First-principles data

[DFT (r2SCAN)] triclinic K2MgCr2O8·2H2O (P-1): Pugh ratio (K/G) = 2.05, vl = 5.11 km/s, transverse wave speed cT = 2.78 km/s, average sound velocity = 3.10 km/s, Debye characteristic temperature = 401 K, minimum phonon thermal conductivity = 1.1 W m-1 K-1
[hybrid DFT (HSE06)] trigonal MoAgTeO6 (P-31c): electronic part of the relative permittivity (εel) = 5.09, index of refraction = 2.26, Δn = 0.492, sub-bandgap reflectance = 0.149, optical polarizability = 16.7 Å³ per formula unit
[DFT (r2SCAN)] monoclinic Ga5Y2 (C2/m): ε″ (interband, 0.5 eV) = 31, ε″ (interband, 0.75 eV) = 19, ε″ (interband, 1 eV) = 20, ε″ (interband, 1.25 eV) = 26, ε″ (interband, 1.5 eV) = 26, ε″ (interband, 2 eV) = 22
[hybrid DFT (HSE06)] 4H-silicon carbide (P63mc), Si vacancy complexed with P replacing C (remark: P_C–v_Si can rearrange into a lower defect): net spin magnetic moment ms at defect charge -2 = 1 μB, net spin magnetic moment ms at defect charge -3 = 0 μB
[hybrid DFT (HSE06)] hexagonal lithium barium phosphate (P63): calculated band gap Eg = 6.47 eV
[DFT (r2SCAN)] monoclinic Ga2Au2Pd (C2/m): elastic constant C46 = 11.0 GPa
[r²SCAN+U] NaFe3(PO4)3 (C2/c): distance between the nearest phosphorus and oxygen atoms = 1.51 Å, distance between the nearest iron and oxygen atoms = 1.92 Å, distance between the nearest sodium and oxygen atoms = 2.30 Å
[DFT (r2SCAN)] RbCuZnS2 (Cmme): ΔEf = -0.92 eV atom⁻¹